Calculated properties

compound  symmetry  case  method  remark  result
TlTi₅Se₈  C2/m, no. 12  -  r²SCAN  -  absorption cross section per unit volume of a small sphere in water from 400 to 700 nm 10 μm²/μm³; absorption cross section per unit volume of a small sphere in water from 700 to 1350 nm 7.9 μm²/μm³
Sc2NiAs  P21/m  -  PBEsol  -  theoretical bandgap energy 0.00 eV
Ba₂SrS₃  P-3m1, no. 164  -  r2SCAN+rVV10 and r2SCAN  -  dimensionless Fröhlich coupling strength for electrons 2.00; Eb (electron polaron) 68 meV; electron-polaron mass m_pol 0.67 m_0; Fröhlich polaron coupling constant for holes 2.78; Eb (hole polaron) 96 meV; m_pol (holes) 1.5 m_0
Ge₃₂Si₃₃S₃₅ glass  -  -  r2SCAN+rVV10  a learned potential made the glass; this method failed its lab check; its conductivities tend to be low  κAF(100 K) 0.232 W m⁻¹ K⁻¹; κAF(150 K) 0.266 W m⁻¹ K⁻¹; κAF(200 K) 0.282 W m⁻¹ K⁻¹; κAF(250 K) 0.291 W m⁻¹ K⁻¹; κAF(400 K) 0.303 W m⁻¹ K⁻¹; κAF(500 K) 0.306 W m⁻¹ K⁻¹
barium arsenate  R-3m, no. 166  evaluated at temperature T = 300 K  r²SCAN  -  median mean free path (MFP) of heat-conducting phonons 8.2 nm; median heat-carrier speed 2.3 km s⁻¹; median phonon lifetime (heat-carrying modes) 2.9 ps
Mn₂PdCuSb₂  R3m, no. 160  recoil-free γ-ray resonance absorption by antimony-121  r²SCAN  -  ⟨δ⟩ relative to InSb 1.15 mm/s
(010) CrNiP surface  Pnma, no. 62  t_film = 3.5 Å  PBEsol+DMFT  not the ground state  maximum long-time d-shell magnetic moment in the paramagnetic phase 3.410 Bohr magnetons; instantaneous d-shell moment (maximum over sites) 3.675 Bohr magnetons
LuRhF₆  R-3, no. 148  -  r²SCAN  -  ΔHf -3.05 eV per atom
TiNb₂Ni₂Ru  I4/mmm, no. 139  -  r2SCAN+rVV10  -  ΔHf -0.29 eV per atom
Rb₂TcCl₅F  I4mm, no. 107  -  r2SCAN+rVV10  -  average QTAIM charge of Rb 0.88 e; average QTAIM charge of Tc 1.84 e; average QTAIM charge of Cl -0.59 e; average QTAIM charge of F -0.68 e
La2HfScGa4  P4/mmm  -  PET-OMAD-S (machine-learned potential)  without LO-TO splitting  highest phonon wavenumber at q = 0 (without LO–TO splitting) 223 cm⁻¹
Pd3Bi  Pmma  -  r²SCAN  -  N(EF) including spin-orbit coupling 0.45 per eV per atom
(110) Ag₃PdF₇ surface  Cm, no. 8  top layer F, then Ag, from the bulk band edges  HSE06  -  surface IP 8.48 eV
Na₃Cu(CO₃)(PO₄)  P2₁/m, no. 11  -  r2SCAN+U  -  average QTAIM charge of Na 0.89 e; average QTAIM charge of Cu 1.29 e; average QTAIM charge of C 2.34 e; average QTAIM charge of P 3.86 e; average QTAIM charge of O -1.45 e
Fe₆Pd₅Au  Immm, no. 71  -  r²SCAN  -  theoretical band gap including spin-orbit coupling 0.00 eV
KTlCu₂Cl₆  R-3, no. 148  -  r2SCAN+rVV10 shifted to the HSE06 gap  -  theoretical excess of the optical onset over the energy gap 0.08 eV; direct absorption onset at α = 10 μm⁻¹ 1.45 eV; direct absorption coefficient at 589 nm 33 per μm; theoretical maximum power conversion efficiency of a 0.5 μm thick solar cell from direct absorption 29.7 %